{"formula": "RhPd8As", "sg": "No. 12", "xc": "GGA-PBE", "cell volume [Å³]": 610.8, "number of atoms in the cell": 40}